Cu2 Mo1 O4 (space group Fddd), H interstitial (Hᵢ) | DFT-HSE06 (remark: further charges may be stable) | (+1/−1) transition level above the valence band: 1.22 eV | (+1/−1) transition level below the conduction band: 1.32 eV
Cd3 O2 S1 (space group Cc), vacancy on the S sublattice (V_S) | DD-RSH-CAM (remark: further charges may be stable) | (+2/+1) double donor level above the valence band: 1.53 eV | (+2/+1) double donor level below the conduction band: 0.05 eV | (+1/0) donor level above the valence band: 1.56 eV | (+1/0) donor level below the conduction band: 0.01 eV
ordered Ba₀.₅Sr₀.₅ZnOSe (space group P3m1), Cr substituting for Zn (Cr_Zn), 1c site (2/3, 1/3, 0.77) | r2SCAN with HSE06 band edges (remark: further charges may be stable) | (+2/+1) double donor level above the valence band: 0.82 eV | (+2/+1) double donor level below the conduction band: 2.32 eV | (+1/0) donor level above the valence band: 1.59 eV | (+1/0) donor level below the conduction band: 1.55 eV | (0/−1) acceptor level above the valence band: 2.95 eV | (0/−1) acceptor level below the conduction band: 0.19 eV
ordered Mg₀.₅Cd₀.₅O (space group R3̄m), N substituting for O (N_O) | r2SCAN with HSE06 band edges | (0/−1) acceptor level above the valence band: 1.79 eV | (0/−1) acceptor level below the conduction band: 1.14 eV
B2 Cd2 O5 (space group P1̄), N substituting for O (N_O), Wyckoff site 2i, x = 0.48, y = 0.15, z = 0.7 | r2SCAN with HSE06 band edges | (+1/0) donor level above the valence band: 0.56 eV | (+1/0) donor level below the conduction band: 3.80 eV | (0/−1) acceptor level above the valence band: 2.33 eV | (0/−1) acceptor level below the conduction band: 2.02 eV
TlI-type SnS, Sb substituting for Sn (Sb_Sn) | DFT-HSE06 (remark: By its imaginary polar vibration the perfect crystal would distort at 0 K, and these numbers are for the undistorted form) | (+1/0) donor level above the valence band: 0.57 eV | (+1/0) donor level below the conduction band: 0.00 eV
ordered Mg₀.₅Cd₀.₅Se (space group P4̄m2), Eu substituting for Cd (Eu_Cd) | r2SCAN+rVV10 with HSE06 band edges | (+1/0) donor level above the valence band: 0.80 eV | (+1/0) donor level below the conduction band: 1.69 eV
α-Al₂O₃, complex of Zn substituting for Al and La substituting for Al (Zn_Al–La_Al) | DFT-r2SCAN (remark: the host may rearrange around La_Al–Zn_Al(+2)) | (+2/+1) double donor level above the valence band: -0.14 eV